Compound	Symmetry	System	Method	Hydrogen adsorption energy calculated with the HSE06 hybrid functional [eV]
Ag2CdGeTe2Se2	C2	(100) surface	the study of adsorption in HSE06 (starting from r2SCAN+rVV10's structures)	1.13